Calculated properties

Formula  Symmetry  Functional  Formation energy [eV/atom]
Cs3Be2F8  R-3m  r2SCAN  -3.04
KSi2P3  C2/c  r2SCAN+rVV10  -0.44
HgZnTe2  #160  r2SCAN+rVV10  -0.33
MgZrSb  #139  PBEsol  -0.54
MgNbIrZn  #216  SevenNet-0 (machine-learned potential)  -0.31
Ni2Pd  #62  r2SCAN  0.07
InGa2Al3Sb6  #156  vdW-DF3-opt2  -0.12
Ca6RhCu2  #14  r2SCAN  -0.11